Computed values

HSE06 gives WC-type molybdenum monocarbide a second-order elastic constant C13 of 180.4 GPa, a second-order elastic constant C33 of 963.3 GPa, a second-order elastic constant C44 of 295.7 GPa, a Poisson's ratio (Hill) of 0.214, a polycrystalline longitudinal elastic wave velocity v_l of 9.269 km s⁻¹ and an aggregate shear-wave velocity V_S of 5.591 km s⁻¹. Experiment gives MoC (hexagonal) a Poisson's ratio of 0.204.

PBEsol gives VIr4Fe3 (space group I4/mmm) (remark: not the ground state; doubtful: it relaxed to a cell whose proportions differ from the given one's by over 8%) a second-order elastic constant C13 of 194.8 GPa, a second-order elastic constant C33 of 427.7 GPa, a second-order elastic constant C44 of 208.4 GPa, a maximum spin magnetic moment on a single atom of 2.142 μ_B, a Poisson's ratio (Hill) of 0.236 and a polycrystalline longitudinal elastic wave velocity v_l of 5.479 km s⁻¹.

PBEsol predicts that SrAgSCl (space group P4/nmm) has a second-order elastic constant C13 of 36.35 GPa, a second-order elastic constant C33 of 66.91 GPa and a second-order elastic constant C44 of 18.10 GPa.

BEEF-vdW gives Ti2Pt (space group I4/mmm) a second-order elastic constant C13 of 122.0 GPa, a second-order elastic constant C33 of 207.7 GPa, a second-order elastic constant C44 of 98.04 GPa, a Poisson's ratio (Hill) of 0.295, a polycrystalline longitudinal elastic wave velocity v_l of 5.071 km s⁻¹ and an aggregate shear-wave velocity V_S of 2.735 km s⁻¹.

HISS gives Sr2CuAg (space group P4/mmm) a second-order elastic constant C13 of 14.50 GPa, a second-order elastic constant C33 of 44.07 GPa, a second-order elastic constant C44 of 12.24 GPa, a Poisson's ratio (Hill) of 0.266, a polycrystalline longitudinal elastic wave velocity v_l of 2.998 km s⁻¹ and an aggregate shear-wave velocity V_S of 1.693 km s⁻¹.

PBEsol gives KRhTe2 (space group R3m) a second-order elastic constant C13 of 26.44 GPa, a second-order elastic constant C33 of 55.08 GPa, a second-order elastic constant C44 of 18.86 GPa, a Poisson's ratio (Hill) of 0.282, a polycrystalline longitudinal elastic wave velocity v_l of 3.557 km s⁻¹ and an aggregate shear-wave velocity V_S of 1.960 km s⁻¹.